Calculated properties

| formula | space group | case | method | remark | result |
|---|---|---|---|---|---|
| B1 Cu1 Se2(100) surface | Pna2_1 | - | r2SCAN meta-GGA | - | surface energy 0.26 J/m² |
| ordered MgS0.5Te0.5 | P3m1 | - | HSE06 hybrid DFT | - | calculated band gap 2.39 eV |
| Zn2GeTe4 | I-4 | - | r2SCAN meta-GGA | - | hole mass (harmonic mean over directions) 0.219 m_e |
| Cr2 In1 O12 Sc3 | Amm2 | - | GW (G0W0@r²SCAN) | - | calculated band gap 3.77 eV |
| Ba1 Cu6 Ge2 | P4/mmm | - | r2SCAN meta-GGA | - | nearest neighbours (Cu–Ge) 2.41 Å; nearest neighbours (Cu–Cu) 2.49 Å; nearest neighbours (Ba–Ge) 3.47 Å |
| As4 Te1 Y5 | Immm | - | r²SCAN+rVV10 | - | elastic constant (C11) 152 GPa; elastic constant (C12) 23.9 GPa; elastic constant (C13) 67.3 GPa; elastic constant (C22) 194 GPa; elastic constant (C23) 23.5 GPa; elastic constant (C33) 150 GPa |
| Nb1 O5 Sb1 | C2/c | - | r2SCAN meta-GGA | - | volume 12.2 Å³ per atom |
| Cs1 F6 Li1 Pt1 | P312 | - | SevenNet-0 (machine-learned potential) | - | formation energy -2.11 eV per atom |
| Au1 V2 | C2/m | - | r2SCAN meta-GGA | - | net magnetic moment 0.00 μB per atom |
| Cu1 Ga3 Hf4 | Pmm2 | - | r2SCAN meta-GGA | - | elastic constant (C11) 152 GPa; elastic constant (C12) 133 GPa; elastic constant (C13) 92.8 GPa; elastic constant (C22) 207 GPa; elastic constant (C23) 67.7 GPa; elastic constant (C33) 275 GPa |
| epsilon-Au3In | - | (001) in-plane biaxial strain of -1.5% | DFT (PBEsol) | - | lowest optical phonon at the zone centre (negative if imaginary) 38.56 cm⁻¹ |
| Ba4 Mn3 Nd1 O12 | R-3m | - | r²SCAN+U | - | resistivity times mean free path along worst axis 90.7 ×10⁻¹⁶ Ω m²; spin polarisation of current 24 % |
| Cd1 Ge1 Te4 Tl2 | I-42m | p-type transport | HSE06 + spin-orbit coupling | - | Seebeck coefficient at 900 K (doping 1e+18 per cm³) 10 μV/K; Seebeck coefficient at 900 K (doping 1e+19 per cm³) 313 μV/K; Seebeck coefficient at 900 K (doping 1e+20 per cm³) 179 μV/K; Seebeck coefficient at 900 K (doping 1e+21 per cm³) 77 μV/K |
| Ga1 O2 Tl1 | Ima2 | - | r2SCAN meta-GGA | - | calculated least direct gap with spin-orbit coupling 2.67 eV |
| wurtzite-derived Mg2PN3 | - | substitutional Cu on the Mg site (Cu_Mg), at the allowed chemical potentials that minimize its formation energy | r²SCAN with HSE06 band edges | - | formation energy with Fermi level in mid gap 1.40 eV |
| Pr2 Rb3 Se6 Y1 | C2/m | - | r²SCAN+rVV10 shifted to the HSE06 gap | - | refractive index at 589 nm (perpendicular to the ab plane) 2.31; refractive index at 589 nm (along b) 2.47; refractive index at 589 nm (along a) 2.47 |
| Ni1 O3 Sn1 | R3c | - | PET-OMat-S (machine-learned potential) | not the ground state | lowest optical phonon at the zone centre (negative if imaginary) 156.4 cm⁻¹ |
| Ga2 Te3 | Cm | - | r²SCAN+rVV10 | - | mean Bader basin volume (Ga) 18.2 Å³; mean Bader basin volume (Te) 40.0 Å³ |
| Br6 K1 Na2 Sb1 | R3 | - | r²SCAN+rVV10 shifted to the HSE06 gap | - | refractive index at long wavelengths 1.95; electronic permittivity 3.80; refractive index at 589 nm 2.05; birefringence at long wavelengths 0.006; birefringence at 589 nm 0.010; Abbe number 13 |
| YCu4In | F-43m | electrons | HSE06 + spin-orbit coupling | - | Seebeck coefficient at 600 K (doping 1e+18 per cm³) 11 μV/K; Seebeck coefficient at 600 K (doping 1e+19 per cm³) 2 μV/K; Seebeck coefficient at 600 K (doping 1e+20 per cm³) -55 μV/K |
| Cs1 S3 Si1 Tl1 | C2/m | - | r²SCAN+rVV10 | - | density 4.33 g/cm³; energy above competing phases -8 meV/atom; cohesive energy 3.90 eV/atom |
| Mg1 Se2 | R-3m | - | r2SCAN meta-GGA | - | mean electron effective mass 0.16 electron masses |
| zinc-blende SiGe | F-43m | P on Si's site next to interstitial H, an ordered alloy | HSE06 hybrid DFT | - | metastable transition level above valence band (+1/0) 0.00 eV; metastable transition level below conduction band (+1/0) 1.09 eV |
| Pd(111) on top of NbO2(101) | - | - | r²SCAN+rVV10 | - | shortest distance across 2.11 Å; interface dipole 1.65 eV |